First-principles data

DFT-r2SCAN predicts that Sc4BC4 (I4/mmm) has a net moment of 0.00 μB/formula unit.
OFR2 predicts that L21 MnNi2Sb has a net moment of 4.00 μB/formula unit.
r2SCAN+D4 gives LiCd2Br2Cl3 (No. 156) a net moment of 0.00 μB/formula unit.
DFT-PBE predicts that PdRuSi (No. 189) has a net moment of 0.10 μB/formula unit.
LDA+U predicts that CuFeHf2O6 (R3) has a net moment of 5.0 μB/formula unit.
DFT-HSE06 gives GdCdAsO (No. 129) (remark: another spin order may be lower) a net moment of 7.0 μB/formula unit.
r2SCAN+rVV10 gives Eu2RuH6 (No. 225) a net moment of 14.00 μB/formula unit.
DFT-PBE gives MnCoGa2 (No. 139) a net moment of 0.00 μB/formula unit.
DFT-r2SCAN predicts that SrAs2P (No. 12) has a net moment of 0.00 μB/formula unit.
DFT-r2SCAN predicts that Cd2Zn3O5 (No. 4) has a net moment of 0.00 μB/formula unit.
r2SCAN+rVV10 predicts that platinum monocarbide (No. 143) (remark: the magnetic order is undecided) has a net moment of 0.1 μB/formula unit.
r2SCAN+rVV10 predicts that Y2Te2S (No. 59) has a net moment of 0.00 μB/formula unit.